DFT results

Ca0.5Pb0.5TiO3/NaTa0.25Sb0.75O3 heterostructure, coherently strained to (001)-oriented CaTiO3 by a dielectric-dependent hybrid+SOC => valence band step from NaTa0.25Sb0.75O3 to Ca0.5Pb0.5TiO3 2.44 eV, calculated energy gap of Ca0.5Pb0.5TiO3 2.12 eV, calculated energy gap of NaTa0.25Sb0.75O3 4.85 eV